DFT results

1. half-Heusler TiCoSb (space group F-43m): optB86b-vdW unit cell volume 200.4 Å³, number of formula units Z 4, volume per atom 16.70 Å³
2. Ga3ZnAuPt (space group P4/nmm, #129): DFT-r2SCAN unit cell volume (12 atoms) 215.0 Å³
3. Ga3InAs4 (space group P-43m, #215): DFT-PBE unit cell volume 201.2 Å³, number of formula units Z 1, volume per atom 25.15 Å³
4. AlScCs2S4 (space group C2, #5): r2SCAN+rVV10 unit cell volume (Z = 2) 510.9 Å³
5. Al2GaAs2Sb (space group Pm, #6): DFT-HSE06 unit cell volume 298.3 Å³, number of formula units Z 2
6. AlB3N3P (space group Imm2, #44): r2SCAN+D3(BJ) unit cell volume (Z = 2) 237.0 Å³
7. BiK2O3F (space group I4mm, #107): DFT-HSE06 unit cell volume 233.7 Å³, number of atoms in the cell 14
8. rock-salt hafnium(III) nitride (space group Fm-3m, #225): DFT (LDA) unit cell volume (8 atoms) 88.97 Å³
9. AlCuCs2Cl6 (space group Fm-3m, #225): DFT-PBE unit cell volume 1031 Å³, number of atoms in the cell 40
10. TiTaPtAl3 (space group Amm2): PET-OMAD-S (machine-learned potential) unit cell volume 184.8 Å³, number of formula units Z 2, volume per atom 15.40 Å³
11. FeTi2CSn (space group P4/mmm, #123): DFT-PBE (remark: not the ground state) unit cell volume (5 atoms) 70.85 Å³
12. W (space group I4/mmm): DFT-HSE06 unit cell volume (2 atoms) 32.35 Å³